crystal; symmetry; theory; result
TaP; P-6m2; DFT (PBE); "unit cell volume 31.93 Å³; number of atoms in the cell 2"
germanium carbide; Imm2, #44; HSE03; unit-cell volume (Z = 6) 145.2 Å³
Ta₂Cr₃C₂N₃; P3m1, #156; DFT (PBEsol); unit cell volume (10 atoms) 91.90 Å³
SnGeO4; P21/m; DFT (LDA); "unit cell volume 140.5 Å³; number of formula units Z 2"
LaZnPN; R3m, #160; HSEsol+SOC; "volume of the unit cell (hexagonal axes) 232.6 Å³; number of formula units Z 3"
YSc3Al2N6; Pm; PET-MAD-S 1.6 (machine-learned potential); unit cell volume (Z = 1) 138.8 Å³
HfNbO₄; R3̄m, #166; SevenNet-l3i5 (machine-learned potential); "conventional cell volume (hexagonal axes, Z = 3) 194.7 Å³; volume per atom 10.82 Å³"
GeSi₂N₄; P2₁/m, #11; hybrid DFT (HSE06); volume of the conventional unit cell (Z = 2) 153.7 Å³